Simulation summary

Compound; Symmetry; Method; Result
LiGaC2O6; R-3, No. 148; r2SCAN shifted to the HSE06 gap; "refractive index for 589 nm light polarised normal to the c axis 1.80; refractive index nc at 589 nm 1.58"
La3Ga4AmO12 (lanthanum gallium americium oxide); Pm, No. 6; r2SCAN shifted to the HSE06 gap; "refractive index at 589 nm for light polarized along b 1.99; n(589 nm) at 8° from the a axis 2.00; principal refractive index at 589 nm (axis nearly normal to the ab plane) 2.02"
PtBa5As2O; Cmc21, No. 36; r2SCAN+rVV10 shifted to the HSE06 gap; "refractive index for 589 nm light polarised parallel to the a-axis 3.63; refractive index at 589 nm for light polarized along b 3.48; refractive index nc at 589 nm 3.38"
Gd2W2O9; Cmcm; r2SCAN shifted to the HSE06 gap; "refractive index for 589 nm light polarised parallel to the a-axis 2.38; refractive index at 589 nm for light polarized along b 2.29; refractive index nc at 589 nm 2.34"
BaZr2O5; C2/m; r2SCAN shifted to the HSE06 gap; "index of refraction at 589 nm approximately perpendicular to the bc-plane 2.00; refractive index at 589 nm for light polarized along b 2.01; refractive index at 6° from [001] at a wavelength of 589 nm 2.01"
CsC6HO4Cl2·2H2O; P21/c; r2SCAN+rVV10 shifted to the HSE06 gap; "refractive index at 52° from [001] at a wavelength of 589 nm 1.89; n(589 nm) at 25° from the a axis 2.29; refractive index at 589 nm for light polarized along b 2.44"
NaZnZr2F11 (sodium zinc zirconium fluoride); C2/m, No. 12; r2SCAN shifted to the HSE06 gap; "refractive index nc at 589 nm 1.46; refractive index at 589 nm for light polarized along b 1.48; refractive index along a* (λ = 589 nm) 1.49"
MnZn2SbO6; P1, No. 1; r2SCAN+U shifted to the HSE06 gap; "n(589 nm) at 64° from the a axis 2.02; refractive index at 8° from [001] at a wavelength of 589 nm 2.19; n(589 nm) at 27° from the a axis 2.23"